According to r2SCAN, skutterudite LaFe4As12 has a highest zero-field quadrupole resonance frequency of the As nuclei of 58.6 MHz.